1. ZrTi3O8 in C222: rigid-ion Morse (force field) unit cell volume 291.5 Å³, number of formula units Z 2
2. monoclinic AlGaPAs in C2: GFN1-xTB (tight binding) unit cell volume (32 atoms) 710.8 Å³
3. Cs8AgAuBr6 in Immm: vdW-DF2 unit cell volume 1599 Å³, number of formula units Z 2, volume per atom 49.98 Å³
4. monoclinic YGaAlN3 in Cc: PET-OMAD-S (machine-learned potential) unit cell volume (Z = 4) 305.3 Å³
5. CuPt-ordered GaAlAs2 in R3m: PBEsol unit cell volume (hexagonal axes, 12 atoms) 273.2 Å³
6. BN in F-43m: PET-MAD-S 1.6 (machine-learned potential) unit cell volume (Z = 4) 46.85 Å³
7. orthorhombic CoPt in Pmma: LDA unit cell volume (Z = 2) 50.53 Å³
8. rhombohedral CaSiO3 in R-3c: PBE unit cell volume (hexagonal axes) 282.1 Å³, number of atoms in the cell 30
9. orthorhombic Nb3N in Pnma: r2SCAN unit cell volume 241.9 Å³, number of formula units Z 4, volume per atom 15.12 Å³
10. tetragonal MgCdS2 in P-4m2: HSE06 unit cell volume 96.04 Å³, number of formula units Z 1
11. LiMgH3 in R-3: PBEsol unit cell volume (hexagonal axes) 281.3 Å³, number of formula units Z 6
12. Y5GaGe2 in Cmcm: r2SCAN unit cell volume 819.8 Å³, number of atoms in the cell 32
13. tetragonal Al3PAs2 in I-4m2: LDA unit cell volume (Z = 2) 257.4 Å³
14. monoclinic Ca2P2O7 in C2/m: MACE-MPA-0+D3(BJ) (machine-learned potential) unit cell volume (Z = 2) 289.2 Å³
15. tetragonal KLaTi2O6 in P4/mmm: PBEsol unit cell volume 117.9 Å³, number of formula units Z 1
16. InSnSb in F-43m: PBEsol unit cell volume (Z = 4) 374.6 Å³
17. orthorhombic Na7Sr8Mn8TlH48 in Imm2: r2SCAN unit cell volume (Z = 2) 1630 Å³
18. In2AsSb in P-4m2: revPBE unit cell volume 135.4 Å³, number of formula units Z 1
19. tetragonal Ti3Nb3C4N2 in P4mm: r2SCAN+SOC unit cell volume 126.6 Å³, number of formula units Z 1, volume per atom 10.55 Å³
20. Ag2GeS3 in Cmc21: AM05 unit cell volume (24 atoms) 523.7 Å³
21. MgZnSi2O6 in C2/c: MACE-MPA-0 (machine-learned potential) unit cell volume 458.3 Å³, number of atoms in the cell 40
22. cubic SrLaV2O6 in Fm-3m: r2SCAN unit cell volume 462.4 Å³, number of atoms in the cell 40
23. rhombohedral TlBiS2 in R-3m: PBEsol unit cell volume (hexagonal axes) 314.4 Å³, number of atoms in the cell 12
24. Zn2As2O7 in C2/c: r2SCAN unit cell volume (44 atoms) 544.1 Å³
25. rhombohedral Pb4Mg3Se2Te5 in R3m: revPBE0 unit cell volume (hexagonal axes, Z = 3) 1647 Å³, volume per atom 39.22 Å³
26. hexagonal Ag2In in P63/mmc: PBE unit cell volume (Z = 2) 118.6 Å³
27. monoclinic Na2PbO3 in C2/c: r2SCAN unit cell volume 305.0 Å³, number of formula units Z 4
28. rhombohedral In3Al2P5 in R3m: PBE unit cell volume (hexagonal axes) 722.6 Å³, number of formula units Z 3
29. tetragonal Li2BaGeTe4 in I-42m: r2SCAN unit cell volume 519.5 Å³, number of formula units Z 2
30. Rb2K6Au2O in P-31m: r2SCAN unit cell volume (11 atoms) 513.7 Å³
31. orthorhombic SrPH in Pnma: HSE06 unit cell volume (12 atoms) 251.9 Å³
32. monoclinic FeO2I in C2/m: PBEsol unit cell volume (8 atoms) 111.1 Å³